DFT results

According to DFT (PBEsol), HfTiC2 (space group Pmmn) has a unit cell volume of 89.44 Å³, a number of formula units Z of 2 and a volume per atom of 11.18 Å³. At the r2SCAN+rVV10 level, monoclinic La2Pb2SO3Cl2 (space group Pm) shows a unit cell volume (Z = 1) of 234.5 Å³. At the HSE06 hybrid DFT level, MnRh2Si (space group Fm-3m) shows a cell volume V (16 atoms) of 210.8 Å³. According to r2SCAN+rVV10, monoclinic Rb3Ce2YSe6 (space group C2/m) has a cell volume of 767.8 Å³ and a number of formula units Z of 2. At the r2SCAN meta-GGA level, orthorhombic Nb3Mo2Cu (space group Cmmm) shows a volume of the conventional unit cell of 390.6 Å³ and a number of atoms in the cell of 24. At the r2SCAN meta-GGA level, trigonal Cs2GdYO4 (space group P-3m1) shows a cell volume V of 150.2 Å³ and a number of formula units Z of 1. At the r2SCAN meta-GGA level, rhombohedral CuTi6N4 (space group R-3m) shows a volume of the unit cell (hexagonal axes, 33 atoms) of 372.2 Å³. At the HSE06+D3 level, monoclinic LiH3NI (space group P21) shows a unit cell volume of 191.6 Å³ and a number of atoms in the cell of 12.